formula; symmetry; case; functional; remark; result
AlN; No. 136; C_N center, at the chemical potential limit most favorable to the defect; r2SCAN with HSE06 band edges; further charges may be stable; "formation energy (charge 0, Fermi level at VBM) 2.14 eV; formation energy (charge -1, Fermi level at VBM) 4.17 eV"
chalcopyrite MgSiP2; No. 122; H_i center, at the chemical potential limit most favorable to the defect; r2SCAN with HSE06 band edges; -; "formation energy (charge +1, Fermi level at VBM) 0.33 eV; formation energy (charge -1, Fermi level at VBM) 3.43 eV"
Sc2WO6; P42/mnm; Zr on Sc's site, in the growth that favours it most; r2SCAN with HSE06 band edges; further charges may be stable; formation energy (charge +1, Fermi level at VBM) -2.69 eV
KCu4AsS4; P21; As vacancy, in the growth that favours it most; r2SCAN with HSE06 band edges; further charges may be stable; "formation energy (charge +1, Fermi level at VBM) 1.11 eV; formation energy (charge 0, Fermi level at VBM) 2.13 eV; formation energy (charge -2, Fermi level at VBM) 4.04 eV; formation energy (charge -3, Fermi level at VBM) 5.78 eV"
lithium niobate-type ZnGeO3; -; Ge_i center, at the chemical potential limit most favorable to the defect; r2SCAN with HSE06 band edges; -; "formation energy (charge +2, Fermi level at VBM) -0.28 eV; formation energy (charge +1, Fermi level at VBM) 2.97 eV; formation energy (charge 0, Fermi level at VBM) 6.42 eV"
AgZnVO4; I-4; V on Zn's site, in equilibrium with the phases into which the crystal would decompose; r2SCAN with HSE06 band edges; further charges may be stable; "formation energy (charge +1, Fermi level at VBM) 1.01 eV; formation energy (charge 0, Fermi level at VBM) 3.87 eV"
chalcopyrite MgGeP2; -; Mg_Ge center, at the chemical potential limit most favorable to the defect; r2SCAN with HSE06 band edges; further charges may be stable; "formation energy (charge -1, Fermi level at VBM) 3.12 eV; formation energy (charge -2, Fermi level at VBM) 3.86 eV"
Sr2LaGaO5; Fmmm; Ga vacancy, in the growth that favours it most; r2SCAN with HSE06 band edges; further charges may be stable; "formation energy (charge +1, Fermi level at VBM) 2.69 eV; formation energy (charge 0, Fermi level at VBM) 3.36 eV; formation energy (charge -1, Fermi level at VBM) 4.20 eV; formation energy (charge -2, Fermi level at VBM) 5.88 eV; formation energy (charge -3, Fermi level at VBM) 7.43 eV"